Simulation summary

[r²SCAN+rVV10] monoclinic KAuI3 (No. 14): elastic constant C11 = 18.9 GPa, elastic constant C12 = 13.8 GPa, elastic constant C13 = 6.5 GPa, elastic constant C22 = 20.4 GPa, elastic constant C23 = 7.2 GPa, elastic constant C33 = 33.9 GPa
[DFT-r2SCAN] orthorhombic BaAgGe (No. 44): elastic constant C11 = 95.2 GPa, elastic constant C12 = 26.6 GPa, elastic constant C13 = 35.8 GPa, elastic constant C22 = 69.1 GPa, elastic constant C23 = 31.2 GPa, elastic constant C33 = 56.5 GPa
[DFT-r2SCAN] CeCr2Al20 (Fd-3m): elastic constant C11 = 176 GPa, elastic constant C12 = 51.8 GPa, elastic constant C44 = 69.7 GPa
[r²SCAN+U] triclinic BiCoF6 (No. 2): elastic constant C44 = 37.4 GPa, elastic constant C55 = 33.7 GPa, elastic constant C66 = 19.5 GPa, elastic constant C14 = -15.6 GPa, elastic constant C15 = 10.9 GPa, elastic constant C16 = 1.6 GPa
[r²SCAN+rVV10] monoclinic C12H14N4O4Zn (No. 15): elastic constant C44 = 4.1 GPa, elastic constant C55 = 6.5 GPa, elastic constant C66 = 4.0 GPa, elastic constant C15 = -1.3 GPa, elastic constant C25 = 0.1 GPa, elastic constant C35 = -1.1 GPa
[DFT-r2SCAN] orthorhombic Zr3Cu4Ga4 (No. 71): elastic constant C44 = 65.3 GPa, elastic constant C55 = 77.2 GPa, elastic constant C66 = 108 GPa
[DFT-r2SCAN] Pd6ZnSb2 (P-62m): elastic constant C11 = 206 GPa, elastic constant C12 = 126 GPa, elastic constant C13 = 138 GPa, elastic constant C33 = 129 GPa, elastic constant C44 = 56.5 GPa
[r²SCAN+rVV10 and r²SCAN] WTeSe (P-6m2): elastic constant C11 = 172 GPa, elastic constant C12 = 32.8 GPa, elastic constant C13 = 11.2 GPa, elastic constant C33 = 47.1 GPa, elastic constant C44 = 17.5 GPa
[r²SCAN+rVV10] orthorhombic K4AuBr3 (No. 65): elastic constant C11 = 28.1 GPa, elastic constant C12 = 3.9 GPa, elastic constant C13 = 19.1 GPa, elastic constant C22 = 43.1 GPa, elastic constant C23 = 3.7 GPa, elastic constant C33 = 27.5 GPa
[DFT-r2SCAN] Hf3VRh2 (P4/mmm): elastic constant C11 = 218 GPa, elastic constant C12 = 145 GPa, elastic constant C13 = 112 GPa, elastic constant C33 = 264 GPa, elastic constant C44 = 56.9 GPa, elastic constant C66 = 70.5 GPa
[r²SCAN+U] trigonal BaV2SbO8 (No. 147): elastic constant C15 = -1.4 GPa
[DFT-r2SCAN] tetragonal Nd2ScSi2 (No. 127): elastic constant C11 = 141 GPa, elastic constant C12 = 39.9 GPa, elastic constant C13 = 53.8 GPa, elastic constant C33 = 133 GPa, elastic constant C44 = 75.3 GPa, elastic constant C66 = 50.8 GPa
[DFT-r2SCAN] monoclinic lanthanum orthoantimonate (LaSbO4) (No. 14): elastic constant C11 = 143 GPa, elastic constant C12 = 57.4 GPa, elastic constant C13 = 77.7 GPa, elastic constant C22 = 148 GPa, elastic constant C23 = 65.8 GPa, elastic constant C33 = 198 GPa
[DFT-r2SCAN] orthorhombic CoRh2Pt5 (No. 69): elastic constant C44 = 128 GPa, elastic constant C55 = 66.4 GPa, elastic constant C66 = 129 GPa
[r²SCAN+rVV10] Ba(H2PO2)2 (Ccce) (remark: elastically unstable): elastic constant C11 = 63.8 GPa, elastic constant C12 = 16.8 GPa, elastic constant C13 = 18.1 GPa, elastic constant C22 = 16.9 GPa, elastic constant C23 = 9.1 GPa, elastic constant C33 = 52.4 GPa
[r²SCAN+rVV10] monoclinic bismuth diselenide (BiSe2) (No. 12): elastic constant C46 = -6.1 GPa
[r²SCAN+rVV10 and r²SCAN] orthorhombic Ba2MgSb2 (No. 36): elastic constant C11 = 67.8 GPa, elastic constant C12 = 21.7 GPa, elastic constant C13 = 23.5 GPa, elastic constant C22 = 51.6 GPa, elastic constant C23 = 23.4 GPa, elastic constant C33 = 41.5 GPa
[DFT-r2SCAN] monoclinic Na2Mn2S3 (No. 15): elastic constant C44 = 19.9 GPa, elastic constant C55 = 17.3 GPa, elastic constant C66 = 22.4 GPa, elastic constant C15 = -0.7 GPa, elastic constant C25 = -5.1 GPa, elastic constant C35 = 2.3 GPa
[DFT-r2SCAN] tetragonal La2Ir4InGe3 (No. 115): elastic constant C11 = 195 GPa, elastic constant C12 = 136 GPa, elastic constant C13 = 126 GPa, elastic constant C33 = 215 GPa, elastic constant C44 = 56.8 GPa, elastic constant C66 = 49.3 GPa
[DFT-r2SCAN] Ba2Hg3Pd7O14 (C2/m): elastic constant C11 = 139 GPa, elastic constant C12 = 64.3 GPa, elastic constant C13 = 93.0 GPa, elastic constant C22 = 114 GPa, elastic constant C23 = 102 GPa, elastic constant C33 = 261 GPa
[r²SCAN+rVV10] monoclinic C7H4S3 (No. 15): elastic constant C11 = 17.5 GPa, elastic constant C12 = 13.2 GPa, elastic constant C13 = 7.6 GPa, elastic constant C22 = 16.5 GPa, elastic constant C23 = 4.3 GPa, elastic constant C33 = 32.6 GPa
[DFT-r2SCAN] monoclinic CsTh2(PO4)3 (No. 15): elastic constant C46 = 4.3 GPa
[DFT-r2SCAN] monoclinic CaMg2Ga2N4 (No. 8): elastic constant C11 = 204 GPa, elastic constant C12 = 72.1 GPa, elastic constant C13 = 104 GPa, elastic constant C22 = 274 GPa, elastic constant C23 = 61.6 GPa, elastic constant C33 = 220 GPa
[r²SCAN+rVV10] triclinic C8H14O4 (No. 1): elastic constant C24 = 1.7 GPa, elastic constant C25 = 5.7 GPa, elastic constant C26 = 1.7 GPa, elastic constant C34 = 4.2 GPa, elastic constant C35 = 4.2 GPa, elastic constant C36 = 6.3 GPa
[DFT-r2SCAN] orthorhombic Sr3Zn3Al8 (No. 71): elastic constant C44 = 47.0 GPa, elastic constant C55 = 35.6 GPa, elastic constant C66 = 45.2 GPa
[DFT-r2SCAN] w-boron monoarsenide: elastic constant C11 = 345 GPa, elastic constant C12 = 53.9 GPa, elastic constant C13 = 21.3 GPa, elastic constant C33 = 389 GPa, elastic constant C44 = 116 GPa
[r²SCAN+U] SrCaFe(PO4)2 (P-1): elastic constant C11 = 122 GPa, elastic constant C12 = 53.3 GPa, elastic constant C13 = 62.6 GPa, elastic constant C22 = 156 GPa, elastic constant C23 = 55.6 GPa, elastic constant C33 = 145 GPa
[r²SCAN+rVV10] monoclinic Pd(SO4)2 (No. 12): elastic constant C11 = 23.1 GPa, elastic constant C12 = 14.2 GPa, elastic constant C13 = 11.0 GPa, elastic constant C22 = 19.5 GPa, elastic constant C23 = 16.7 GPa, elastic constant C33 = 130 GPa
[DFT-r2SCAN] monoclinic La2Ga2Al (No. 12): elastic constant C46 = 1.4 GPa
[DFT-r2SCAN] rhombohedral SrCa2Pd9 (No. 166): elastic constant C11 = 172 GPa, elastic constant C12 = 87.5 GPa, elastic constant C13 = 78.0 GPa, elastic constant C33 = 184 GPa, elastic constant C44 = 36.4 GPa, elastic constant C14 = 8.0 GPa
[DFT-r2SCAN] orthorhombic Y2Rh2Ir3B4 (No. 69): elastic constant C44 = 90.2 GPa, elastic constant C55 = 99.8 GPa, elastic constant C66 = 106 GPa
[DFT-r2SCAN] orthorhombic CuTaS3 (No. 62): elastic constant C44 = 22.9 GPa, elastic constant C55 = 36.3 GPa, elastic constant C66 = 24.1 GPa